DFT results

| Compound | Space group | Functional | Result |
|---|---|---|---|
| Ga2CoHf6 | P-62m | r2SCAN meta-GGA | cell volume V 171.7 Å³; number of atoms in the cell 9 |
| Ag2HPS4 | P1 | r2SCAN meta-GGA | conventional cell volume (8 atoms) 159.3 Å³ |
| Nb3TiO8 | Immm | DFT (PBEsol) | unit cell volume (24 atoms) 272.4 Å³ |
| PbCd2S3 | Imm2 | DFT (PBEsol) | conventional cell volume 330.4 Å³; number of formula units Z 2; volume per atom 27.53 Å³ |
| In3AlP4 | Amm2 | DFT (PBE) | volume of the conventional unit cell 398.8 Å³; number of formula units Z 2 |
| Li3YCu8 | P3m1 | r2SCAN meta-GGA | unit cell volume (Z = 1) 169.8 Å³ |
| Sn2NiCu5 | Pmm2 | r2SCAN meta-GGA | volume of the unit cell (Z = 1) 109.9 Å³; volume per atom 13.74 Å³ |
| GaAlN2 | P3m1 | AM05 | unit cell volume 43.96 Å³; number of formula units Z 1 |
| Al7FeAg16B8O32 | P1 | r2SCAN meta-GGA | unit cell volume (64 atoms) 698.9 Å³ |
| AgSmAs2 | Pnma | r2SCAN meta-GGA | unit cell volume (Z = 4) 341.3 Å³ |
| Ni4FeLa | P-6m2 | DFT (PBEsol) | unit-cell volume (Z = 1) 83.39 Å³ |
| ZnAu2Sc | P4/mmm | MACE-MPA-0 (machine-learned potential) | volume of the unit cell (Z = 1) 70.96 Å³ |